{"compound": "TlAg2Ga3Al4S12", "space_group": "P21", "method": "DFT (r2SCAN)", "cell volume V (44 atoms) [Å³]": 998.4, "volume per atom [Å³]": 22.69}
{"compound": "Ga2La4Si5Ge", "space_group": "C2", "method": "hybrid DFT (HSE06)", "cell volume V [Å³]": 533.4, "number of formula units Z": 2}
{"compound": "SbS2", "space_group": "P21", "method": "r²SCAN+rVV10", "cell volume V [Å³]": 577.2, "number of formula units Z": 8}
{"compound": "InAu2Ca", "space_group": "Fm-3m", "method": "DFT (r2SCAN)", "cell volume V (Z = 4) [Å³]": 340.7, "volume per atom [Å³]": 21.29}
{"compound": "In3CuTl2Se6", "space_group": "R3m", "method": "r²SCANh", "cell volume V (hexagonal axes, 36 atoms) [Å³]": 923.0, "volume per atom [Å³]": 25.64}
{"compound": "AlFeMnAs", "space_group": "P21", "method": "DFT (PBEsol)", "cell volume V [Å³]": 100.3, "number of atoms in the cell": 8}
{"compound": "α-MnSe", "space_group": "Fm-3m", "method": "r²SCAN+rVV10", "cell volume V (Z = 4) [Å³]": 157.1}
{"compound": "FeMoPBi", "space_group": "Pm", "method": "DFT (PBE)", "cell volume V [Å³]": 136.2, "number of formula units Z": 2}
{"compound": "MoTa", "space_group": "Cmmm", "method": "revPBE", "cell volume V [Å³]": 68.50, "number of atoms in the cell": 4}
{"compound": "HfBe", "space_group": "Cmcm", "method": "DFT (r2SCAN)", "cell volume V (Z = 4) [Å³]": 124.5}
{"compound": "GaIn2P2As", "space_group": "I-4m2", "method": "DFT (PBEsol)", "cell volume V (Z = 2) [Å³]": 292.7}
{"compound": "Ga2BiPO8", "space_group": "Cmmm", "method": "DFT (PBEsol)", "cell volume V (Z = 2) [Å³]": 243.0}
{"compound": "LiHoP2S6", "space_group": "P-31c", "method": "r²SCAN+rVV10", "cell volume V (20 atoms) [Å³]": 438.4, "volume per atom [Å³]": 21.92}
{"compound": "Sn4Ga3AgSr2", "space_group": "P-4m2", "method": "DFT (r2SCAN)", "cell volume V [Å³]": 260.7, "number of atoms in the cell": 10}
{"compound": "rock-salt SnSe", "method": "DFT (PBEsol)", "cell volume V [Å³]": 210.7, "number of formula units Z": 4, "volume per atom [Å³]": 26.34}
{"compound": "Cu2CTe3", "space_group": "P21/m", "method": "r²SCAN+rVV10", "cell volume V (72 atoms) [Å³]": 1614}